Calculated properties

GeAs2Te4 (space group R3m, no. 160); r2SCAN+rVV10; unit-cell volume (hexagonal axes): 583.0 Å³; number of atoms in the cell: 21